First-principles data

| Crystal | Space group | Functional | Remark | E$_{onset}$ (direct absorption, α = 1/μm) [eV] | Calculated energy difference ΔE (absorption onset minus band gap) [eV] | E$_{onset}$ (direct absorption, α = 10/μm) [eV] | Direct optical absorption coefficient α at λ = 589 nm [per μm] | Theoretical maximum power conversion efficiency of a 0.5 μm thick solar cell from direct absorption [%] |
|---|---|---|---|---|---|---|---|---|
| CaLaAgF$_{6}$ | P3 | r²SCAN shifted to the HSE06 gap | - | 6.74 | 1.24 | 7.06 | 0.00 | 0.0 |
| BaSbO$_{2}$At | Cmcm | r²SCAN+rVV10 shifted to the HSE06 gap | - | 3.84 | 0.42 | 4.64 | 0.00 | 0.4 |
| Te$_{6}$O$_{11}$Br$_{2}$ | Cmcm | r²SCAN+rVV10 shifted to the HSE06 gap | - | 3.90 | 0.23 | 4.06 | 0.00 | 0.1 |
| Ho2CuGe4O12 | P-1 | r²SCAN shifted to the HSE06 gap | 4f levels left out | 5.33 | 1.04 | 5.89 | 0.00 | 0.0 |